Simulation summary

Within r²SCAN, ThGeWO7 [R3m] is found to have a total magnetic moment of 0.00 μB per formula unit.

the V-Sn compound VSn [P6/mmm] was studied in r²SCAN, where its total spin moment equals 0.43 μB/formula unit.

Within r2SCAN+rVV10, anti-K2NiF4-type Ba4As2O is found to have a total magnetic moment of 0.00 μB/formula unit.

Within r²SCAN, U2Ni3Be [P63/mmc] is found to have a total magnetic moment per formula unit of 0.00 μB.

Within r²SCAN, barium osmium carbide (Ba2OsC2) [Immm] is found to have a total spin moment of 0.00 μB/formula unit.

Within r²SCAN, thallium cadmium bromide (TlCdBr3) [Pnma] is found to have a net moment of 0.00 μB/formula unit.

Within DFT-LDA, hafnium cadmium nitride (Hf2Cd2N) [P-3m1] is found to have a total magnetic moment per formula unit of 0.00 μB.

Within r²SCAN, the Mg-Hf-Zr compound MgHfZr4 [P21/m] is found to have a magnetic moment of 0.00 μB/formula unit.

Within r2SCAN+rVV10, Cs2Rh3S4 [Fmmm] is found to have a M_tot per f.u. of 0.00 μ_B.

Within GGA-PBEsol, CoPt [Pm-3m] (remark: another spin order may be lower) is found to have a total spin moment per formula unit of 2.26 μB.

chromium selenide (CrSe2) [P-3m1] was studied in r2SCAN+U+rVV10, where its magnetic moment per formula unit equals 2.41 μB.

full-Heusler MnRh2Si was studied in GGA-PBEsol, where its total spin moment equals 4.61 μB/formula unit.

Within r²SCAN, La4O4TeF2 [I4/mmm] is found to have a magnetic moment per formula unit of 0.00 μB.

Within r²SCAN, the Cs-K-Au-Sn compound CsKAuSn [I-42m] is found to have a net magnetic moment of 0.00 μB per formula unit.

Within GGA-PBEsol, BaSc8As4Se6 [P2/m] is found to have a magnetic moment of 0.00 μB per formula unit.

Within AM05, hafnium chromium antimonide (HfCrSb2) [P-3m1] (remark: not the ground state) is found to have a total magnetic moment per formula unit of 2.76 μB.